## Ag2SeO3 in P31m
r²SCAN with spin-orbit coupling results
spin splitting at the valence edge in r2SCAN: 0.000 meV
Rashba coefficient of the valence edge in r2SCAN: 0.00 eV Å
spin splitting at the conduction edge in r2SCAN: 1 meV
valley splitting of the valence edge in r2SCAN: 0.000 meV

## AsHfRb<sub>3</sub>S<sub>2</sub> in Cm, No. 8
r²SCAN with spin-orbit coupling results
spin splitting at the valence edge in r2SCAN: 66 meV
Rashba coefficient of the valence edge in r2SCAN: 0.88 eV Å
share of the valence edge's spins on one axis in r2SCAN: 100 %
spin splitting at the conduction edge in r2SCAN: 1 meV
Rashba coefficient of the conduction edge in r2SCAN: 0.06 eV Å